{"compound": "CuCo4AlSe8", "space_group": "F-43m", "method": "r2SCAN", "NN Co–Se separation [angstrom]": 2.36, "NN Al–Se separation [angstrom]": 2.40, "NN Cu–Se separation [angstrom]": 2.42}
{"compound": "Sc3Ru2Si3", "space_group": "#63", "method": "r2SCAN", "NN Ru–Si separation [angstrom]": 2.34, "NN Sc–Si separation [angstrom]": 2.77}
{"compound": "Ho2CuB4O10", "space_group": "#14", "method": "r2SCAN+U", "NN B–O separation [angstrom]": 1.41, "NN Cu–O separation [angstrom]": 1.94, "NN Ho–O separation [angstrom]": 2.20}
{"compound": "CaGeBr4", "space_group": "#12", "method": "r2SCAN+rVV10", "NN Ge–Br separation [angstrom]": 2.81, "NN Ca–Br separation [angstrom]": 2.87}
{"compound": "V2Cu", "space_group": "#11", "method": "r2SCAN", "NN Cu–Cu separation [angstrom]": 2.46, "NN V–V separation [angstrom]": 2.46}
{"compound": "Ca4Ni3Cu", "space_group": "#25", "method": "r2SCAN", "NN Ni–Ni separation [angstrom]": 2.25, "NN Ni–Cu separation [angstrom]": 2.33, "NN Ca–Ni separation [angstrom]": 2.84, "NN Ca–Cu separation [angstrom]": 2.98}
{"compound": "VAuGa", "space_group": "P21/m", "method": "r2SCAN", "NN V–Ga separation [angstrom]": 2.53, "NN Au–Ga separation [angstrom]": 2.63}
{"compound": "LaCu9Sn4", "space_group": "I4/mcm", "method": "r2SCAN", "NN Cu–Cu separation [angstrom]": 2.51, "NN Cu–Sn separation [angstrom]": 2.58, "NN La–Sn separation [angstrom]": 3.49}